DFT results

r2SCAN+rVV10 predicts that Sc2SbAs (R-3m, No. 166) has a unit cell volume (hexagonal axes) of 271.4 Å³ and a number of atoms in the cell of 12.
r2SCAN meta-GGA predicts that In2Al3N5 (I-4m2, No. 119) has a unit-cell volume of 246.0 Å³ and a number of atoms in the cell of 20.
DFT (PBEsol) predicts that Lu2Cu2Co2As3P (C2, No. 5) has a conventional cell volume (20 atoms) of 299.9 Å³ and a volume per atom of 14.99 Å³.
DFT (PBEsol) gives TiMoN2 (P-3m1, No. 164) a unit cell volume (Z = 1) of 38.45 Å³.
DFT (PBEsol) predicts that CsRbIn2O2 (Cm, No. 8) has a unit cell volume of 308.0 Å³, a number of formula units Z of 2 and a volume per atom of 25.67 Å³.
r2SCAN meta-GGA gives GeTe (Cmcm, No. 63) a unit-cell volume of 230.6 Å³ and a number of atoms in the cell of 8.
AM05 gives YNiGa (P-6m2) a unit cell volume (3 atoms) of 54.08 Å³ and a volume per atom of 18.03 Å³.
AM05 predicts that MgCdS2 (R3m, No. 160) has a unit-cell volume (hexagonal axes, 12 atoms) of 291.7 Å³.
DFT (PBEsol) predicts that Na4Hg4Te3Se (Cm, No. 8) has a unit cell volume of 730.9 Å³, a number of formula units Z of 2 and a volume per atom of 30.46 Å³.
r2SCAN meta-GGA gives β-NiZn (Pm-3m) a volume of the conventional unit cell of 23.21 Å³ and a number of formula units Z of 1.
DFT (PBEsol) predicts that In2Ga2P3Sb (Cm) has a conventional cell volume of 396.4 Å³, a number of formula units Z of 2 and a volume per atom of 24.77 Å³.
rVV10 predicts that Kr (Fm-3m) has a unit cell volume of 169.0 Å³ and a number of atoms in the cell of 4.
DFT (PBEsol) gives W2SiGe3 (C2, No. 5) a volume of the conventional unit cell (12 atoms) of 174.6 Å³.
r2SCAN meta-GGA predicts that LuBi2O4I (P4/mmm, No. 123) has a unit cell volume of 145.4 Å³ and a number of formula units Z of 1.
DFT (PBE) gives HfZrO4 (Pban, No. 50) a unit cell volume of 136.6 Å³ and a number of atoms in the cell of 12.
r2SCAN meta-GGA gives Fr2NaIrF6 (Fm-3m, No. 225) a unit cell volume of 701.6 Å³ and a number of atoms in the cell of 40.